{"compound": "SiO2", "space_group": "C2/c", "method": "GGA-PBE", "cell volume V [Å³]": 373.2, "number of formula units Z": 8, "volume per atom [Å³]": 15.55}
{"compound": "Mg₄S₂SeTe", "space_group": "Pm, no. 6", "method": "PET-MAD-S 1.6 (machine-learned potential)", "cell volume V [Å³]": 208.6, "number of formula units Z": 1}
{"compound": "CsGaH", "space_group": "C2/m, no. 12", "method": "r2SCAN+rVV10", "cell volume V [Å³]": 324.7, "number of atoms in the cell": 12}
{"compound": "Rb2PdWS4", "space_group": "Fddd", "method": "r2SCAN+rVV10", "cell volume V [Å³]": 1732, "number of atoms in the cell": 64, "volume per atom [Å³]": 27.06}
{"compound": "KBa5(BO3)3Te", "space_group": "I4/mcm", "method": "HSE", "cell volume V (Z = 8) [Å³]": 2786, "volume per atom [Å³]": 18.33}
{"compound": "ordered AgGaTe₀.₅S₁.₅", "space_group": "C2, no. 5", "method": "r2SCAN+rVV10", "cell volume V (16 atoms) [Å³]": 371.0, "volume per atom [Å³]": 23.19}
{"compound": "NaMnO2", "space_group": "P-1", "method": "MACE-MPA-0 (machine-learned potential)", "cell volume V [Å³]": 45.89, "number of formula units Z": 1}
{"compound": "MnCoSi", "space_group": "Cm, no. 8", "method": "r²SCAN", "remark": "not the ground state; doubtful", "cell volume V [Å³]": 129.0, "number of atoms in the cell": 12, "volume per atom [Å³]": 10.75}
{"compound": "MgTaPd₄", "space_group": "C2/m, no. 12", "method": "r²SCAN", "cell volume V [Å³]": 186.4, "number of atoms in the cell": 12}
{"compound": "FeNi", "space_group": "R-3m, no. 166", "method": "vdW-DF-cx", "cell volume V (hexagonal axes) [Å³]": 65.05, "number of formula units Z": 3, "volume per atom [Å³]": 10.84}
{"compound": "osmium disilicide", "space_group": "P4/mmm, no. 123", "method": "HSE", "cell volume V (3 atoms) [Å³]": 43.42}
{"compound": "Pt₅SSe₆Te₃", "space_group": "P3m1, no. 156", "method": "r2SCAN+D3(BJ)", "cell volume V [Å³]": 327.8, "number of formula units Z": 1, "volume per atom [Å³]": 21.85}
{"compound": "TiNiCuAl", "space_group": "Imm2, no. 44", "method": "MACE-MPA-0 (machine-learned potential)", "cell volume V (Z = 2) [Å³]": 105.7, "volume per atom [Å³]": 13.21}
{"compound": "Ag₂PtBr₆", "space_group": "P-3, no. 147", "method": "r2SCAN+rVV10", "cell volume V [Å³]": 249.7, "number of atoms in the cell": 9}
{"compound": "Au₅AgZn", "space_group": "P4/mmm, no. 123", "method": "GGA-PBEsol", "cell volume V (Z = 1) [Å³]": 121.1, "volume per atom [Å³]": 17.30}
{"compound": "alpha-hafnium metal", "method": "SCAN", "cell volume V (2 atoms) [Å³]": 43.02}